Simulation summary

Compound & Method & Frequency of the q = 0 transverse optical mode [cm⁻¹] & lab value \\
\hline
NaCl-type SeSr & PBEsol & 136 & zone-centre TO phonon 141 cm⁻¹ \\